{"formula": "VSc₃Na₄Te₈", "sg": "R3̄m", "xc": "r2SCAN+rVV10", "total spin moment [μB per formula unit]": 2.02}
{"formula": "Ni₃S₂ (nickel subsulfide)", "sg": "P2₁3", "xc": "r2SCAN", "total spin moment [μB per formula unit]": 0.00}
{"formula": "Ca₂Fe₂O₅ (dicalcium ferrite)", "sg": "Pnma", "xc": "rVV10", "remark": "in its own antiferromagnetic order", "total spin moment [μB per formula unit]": 0.00}
{"formula": "NbCoNiSi2", "sg": "I-4m2", "xc": "r2SCAN", "remark": "another spin order may be lower", "total spin moment [μB per formula unit]": 1.08}
{"formula": "perovskite KMgF3", "sg": "Pm-3m", "xc": "rev-vdW-DF2", "total spin moment [μB per formula unit]": 0.00}
{"formula": "FeMo₃B₃", "sg": "Cmcm", "xc": "r2SCAN", "total spin moment [μB per formula unit]": 1.66}
{"formula": "IrMg₃O₅", "sg": "P4̄2₁m", "xc": "r2SCAN", "remark": "the magnetic order is undecided", "total spin moment [μB per formula unit]": 0.01}
{"formula": "Fe₂B₂O₅ (iron pyroborate)", "sg": "P1̄", "xc": "PBEsol", "remark": "in its own antiferromagnetic order", "total spin moment [μB per formula unit]": 0.00}
{"formula": "BiSbNi2O6", "sg": "R3", "xc": "r2SCAN", "total spin moment [μB per formula unit]": 0.00}
{"formula": "L12 Pt₃V", "xc": "r2SCAN", "total spin moment [μB per formula unit]": 1.38}
{"formula": "CoFeSi₂", "sg": "C2/m", "xc": "optPBE-vdW", "remark": "another spin order may be lower", "total spin moment [μB per formula unit]": 1.03}
{"formula": "TaTiTe₄", "sg": "C2/m", "xc": "r2SCAN+rVV10", "total spin moment [μB per formula unit]": 0.00}